Computed values

Zr2GeSi [P21/m, No. 11] was studied in r²SCAN, where its shear modulus equals 86.3 GPa, its Young's modulus equals 215 GPa, its Poisson ratio equals 0.25, its density equals 6.47 g/cm³, its hydrostatic bulk modulus equals 141 GPa and its universal anisotropy index equals 0.74.

Within r2SCAN+rVV10, amorphous Ti0.5Nb0.32La0.18Ox (remark: a learned potential made the glass) is found to have a density of 4.63 g/cm³.

Within r²SCAN, Sn2In8Mg [C2/m, No. 12] is found to have a resistivity times mean free path along worst axis of 27.5 ×10⁻¹⁶ Ω m².

Within r²SCAN, Pt12ZrHf3 [P4/mmm, No. 123] is found to have an absorption of a small sphere in water (400 to 700 nm) of 6.7 μm²/μm³ and an absorption of a small sphere in water (700 to 1350 nm) of 1.2 μm²/μm³.